Computed values

PdRh<sub>4</sub> (Immm) by PET-OMat-S (machine-learned potential) => unit cell volume (10 atoms) 142.7 Å³
MnP-type MoAs by PET-MAD-S 1.6 (machine-learned potential) => cell volume 130.9 Å³, number of atoms in the cell 8, volume per atom 16.36 Å³
CdPdO2 (Pmna) by DFT (PBEsol) => unit-cell volume 111.7 Å³, number of atoms in the cell 8, volume per atom 13.97 Å³
rhombohedral Au-Ag-Pd-In compound AuAg2PdIn (R3m) by SevenNet-l3i5 (machine-learned potential) => cell volume (hexagonal axes) 278.1 Å³, number of formula units Z 3, volume per atom 18.54 Å³
TiCu<sub>7</sub>Sr<sub>16</sub>O<sub>28</sub> (P1) by r2SCAN+U => unit cell volume (52 atoms) 729.0 Å³
ZnCdSSe (R3m) by Stillinger-Weber (force field) => unit cell volume (hexagonal axes) 285.9 Å³, number of atoms in the cell 12
FeCaSrBaO<sub>6</sub> (P4/nmm) by DFT (PBEsol) => unit cell volume (Z = 2) 263.8 Å³
K<sub>2</sub>CdC<sub>2</sub>O<sub>6</sub> (R-3m) by optB86b-vdW => unit-cell volume (hexagonal axes) 438.9 Å³, number of formula units Z 3
NiS2 (P63mc) by r2SCAN+D3(BJ) => conventional cell volume 96.67 Å³, number of atoms in the cell 6, volume per atom 16.11 Å³
In<sub>3</sub>O<sub>4</sub> (Fd-3m) by r2SCAN+rVV10 => unit-cell volume (56 atoms) 787.9 Å³, volume per atom 14.07 Å³
SnGd<sub>3</sub>B (Pm-3m) by r2SCAN meta-GGA => cell volume 129.6 Å³, number of atoms in the cell 5
Zr2WV3 (R-3m) by rev-vdW-DF2 => unit cell volume (hexagonal axes, Z = 3) 301.7 Å³, volume per atom 16.76 Å³